Computed values

PET-MAD-S 1.6+D3(BJ) (machine-learned potential) run on Cs4Au6S5 (cesium gold sulfide) (P31m) finished: conventional cell volume (15 atoms) = 474.7 Å³, volume per atom = 31.65 Å³
PW91 run on In (Pm-3m) finished: conventional cell volume = 29.70 Å³, number of atoms in the cell = 1
PBE run on Zr-Co-In compound Zr2Co2In (P4/mbm) finished: conventional cell volume (10 atoms) = 171.0 Å³
r2SCAN+rVV10 run on Tl2CeCu2Se4 (thallium cerium copper selenide) (C2/m) finished: conventional cell volume (18 atoms) = 444.6 Å³, volume per atom = 24.70 Å³